First-principles data

We ran DFT-r2SCAN on Rb2Na2IrO4 [P21/c] and found that its G is 19.2 GPa, its Young's modulus is 50.7 GPa, its Poisson's ratio σ is 0.32, its volumetric mass density is 5.18 g/cm^3, its bulk modulus B is 48.1 GPa and its Ranganathan–Ostoja-Starzewski anisotropy index is 2.0.